First-principles data

* YRu2RhB2 (space group Cmmm, No. 65): r2SCAN (remark: metallic, and in good metals electrons carry most of the heat) κ_el at 300 K from the Wiedemann–Franz relation 22 W m-1 K-1, bulk-to-shear modulus ratio 1.95, speed of longitudinal sound waves 6.65 km/s, shear-wave speed c_s 3.67 km/s, average elastic wave velocity v_m 4.09 km/s, Debye temp. 517 K, κ_L,min 1.4 W m-1 K-1
* SrRh2B2N (space group I4/mmm), at 5 GPa: PBEsol minimum optical phonon frequency ω_min at the Γ point (imaginary modes negative) 133.0 cm⁻¹
* Fr3MoH8 (space group I-42m, No. 121): HSE06 computed E_g (direct) 2.81 eV
* Zr4SiC2As (space group P-6m2): r2SCAN (remark: metallic, and in good metals electrons carry most of the heat) bulk-to-shear modulus ratio 1.63, speed of longitudinal sound waves 6.88 km/s, shear-wave speed c_s 4.00 km/s, average elastic wave velocity v_m 4.44 km/s, Debye temp. 520 K, κ_L,min 1.3 W m-1 K-1
* La6PdZn5 (space group Cmmm): r2SCAN palladium electric field gradient (V_zz) -2.19 ×10²¹ V/m², asymmetry parameter η of the Pd EFG tensor 0.49, absolute value of eQV_zz/h at the palladium nucleus 34.9 MHz, highest ν_NQR(Pd) 10.0 MHz
* sodium tungstate (space group Fd-3m, No. 227): r²SCAN+rVV10 G-modulus 36 GPa, modulus of elasticity 91 GPa
* AgSO4·H2O (space group P-1): r2SCAN in-plane electron effective mass 23 m_e, m_e* (DOS) 11 m_e, N_c at 300 K 9.2e+20 per cm³, CB1–CB2 separation within the CBM spin channel 0.10 eV, m_h 15 m_e, in-plane effective mass of holes 13 m_e
* CrAs4 (space group C2/c, No. 15): r2SCAN orbital-resolved DOS at E_F for Cr 3d (eV⁻¹ per Cr atom) 0.84, orbital-resolved DOS at E_F for As 4s (eV⁻¹ per As atom) 0.056, orbital-resolved DOS at E_F for As 4p (eV⁻¹ per As atom) 0.18
* Ba3CaZn2 (space group P4mm), (001) surface, ending in Ba over Zn and, on the other side, ending in Ba over Zn, Ba and Ca: r2SCAN avg. surface energy γ_s 0.27 J m-2, work of cleavage 33.8 meV/Å², isotropic part of the mean tensile surface stress 0.3 N/m
* C18H16ClN2OP (space group P-1, No. 2): r²SCAN+rVV10 C 2p orbital occupancy per atom 2.9, barycentre of the filled part of the C 2p band referenced to the valence band edge E_v -5.39 eV, H 1s orbital occupancy per atom 0.7, barycentre of the filled part of the H 1s band referenced to the valence band edge E_v -6.48 eV, P 3p orbital occupancy per atom 1.8, barycentre of the filled part of the P 3p band referenced to the valence band edge E_v -6.01 eV
* Cu2HgGeTe2Se2 (space group C2, No. 5), electrons as charge carriers: r²SCAN + SOC (remark: The undoped crystal's own electrons and holes change the coefficient by 10 μV/K or more up to 10¹⁹ per cm³ at 300 K, up to 10¹⁹ at 600 K and up to 10²⁰ at 900 K, and the second set's often at heavier doping and lower temperature too. Those values hang on the overlap, and on giving electrons and holes the same relaxation time. r2SCAN can close a real gap. HSE06 gives these bands a gap of 0.34 eV) peak thermoelectric power factor per relaxation time at 300 K 3.8 ×10¹⁰ W/(m K² s), peak thermoelectric power factor per relaxation time at 600 K 11 ×10¹⁰ W/(m K² s), peak thermoelectric power factor per relaxation time at 900 K 20 ×10¹⁰ W/(m K² s)
* Y2MoRu5B2 (space group P4/mbm): r2SCAN unscreened Drude plasma frequency ħω_p 3.56 eV, smallest eigenvalue of the unscreened plasma frequency tensor 2.83 eV, lowest plasmon energy 13.43 eV, α_s (opaque sample) 43 %, visible transmittance T_vis at a film thickness of 10 nm 13 %, width of the hyperbolic region 0.00 eV
* Ba3Nb2VO9 (space group P-3m1, No. 164), at 300 K: r²SCAN+U lattice thermal conductivity along the a axis 7.2 W m-1 K-1, b-direction phonon thermal conductivity k_ph 7.2 W m-1 K-1, lattice part of the thermal conductivity along c 7.2 W m-1 K-1
* CaBi2O6 (space group P-31m), -0.5% biaxial strain in the (10-10) plane: TM average electron effective mass 0.34 m_e
* AgHg2BS4 (space group Pmn2_1, No. 31): r2SCAN mean atomic volume 20.8 A^3/atom
* rhombohedral tricalcium silicate, point defect V_O: HSE06 (remark: further charges may be stable; The perfect crystal gains by a distortion that a defect or a carrier set off in another calculation, so it is probably unstable at 0 K, and these numbers are for the undistorted form) E(2+/1+) - E_VBM 3.61 eV, E_CBM - E(2+/1+) 1.67 eV, E(1+/0) - E_VBM 4.34 eV, donor ionization energy (1+/0) 0.94 eV